crystal, space group, functional, electronic DOS in a window of about ±0.2 eV centered on the Fermi energy [states/eV per atom], average band velocity magnitude at E_F [10⁵ m/s], polycrystalline shear modulus in the Voigt-Reuss-Hill approximation [GPa], VRH Young's modulus [GPa], C11 [GPa], C12 [GPa]
TaIr2Al, P4/mmm, r²SCAN, 0.396, 7.424, 144.8, 369.2, 489.6, 149.4